orthorhombic Ru3CoNi2 (Pmmm, orthorhombic), using the Fe3CoNi2 cell parameters by PET-OMat-S (machine-learned potential) => minimum optical phonon frequency ω_min at the Γ point (imaginary modes negative) 121.5 cm^-1
tetragonal FeNi4Cd3 (P4/mmm, tetragonal) by MACE-MPA-0 (machine-learned potential) => minimum optical phonon frequency ω_min at the Γ point (imaginary modes negative) 65.54 cm^-1
Sr2CdPSb (Cmc21), on the lattice of Sr2CdAsSb by PET-OMat-S (machine-learned potential) => minimum optical phonon frequency ω_min at the Γ point (imaginary modes negative) 50.04 cm^-1
MnHfBr6 (R-3) by PBEsol => minimum optical phonon frequency ω_min at the Γ point (imaginary modes negative) 56.16 cm^-1
orthorhombic TaNb (Cmme, orthorhombic) by PBEsol => minimum optical phonon frequency ω_min at the Γ point (imaginary modes negative) 71.71 cm^-1
ReCrB2 (Amm2) by r2SCAN => minimum optical phonon frequency ω_min at the Γ point (imaginary modes negative) 193.0 cm^-1
tetragonal CaRhN (P4/mmm, tetragonal) by rev-vdW-DF2 => minimum optical phonon frequency ω_min at the Γ point (imaginary modes negative) 160.9 cm^-1
tetragonal TiMo2Ru3 (P4/mmm, tetragonal) by PET-OMAD-S (machine-learned potential) => minimum optical phonon frequency ω_min at the Γ point (imaginary modes negative) 93.68 cm^-1
KMg4As3 (R-3m) by HSE06 => minimum optical phonon frequency ω_min at the Γ point (imaginary modes negative) 67.31 cm^-1
tetragonal YCo2Sn (I4/mmm, tetragonal), using the YRh2Sn cell parameters by r2SCAN => minimum optical phonon frequency ω_min at the Γ point (imaginary modes negative) 86.95 cm^-1
HfNi5 (Cmmm) by r2SCAN => minimum optical phonon frequency ω_min at the Γ point (imaginary modes negative) 129.0 cm^-1
Heusler Rh2CuSn by r2SCAN => minimum optical phonon frequency ω_min at the Γ point (imaginary modes negative) 171.0 cm^-1